- Rh4BeZnAl2 in I4/mmm: r2SCAN volume of the unit cell 202.1 Å³, number of atoms in the cell 16, volume per atom 12.63 Å³